Computed values

According to DFT (r2SCAN), LuLiS2 (I41/amd) has a calculated bandgap energy of 2.4 eV.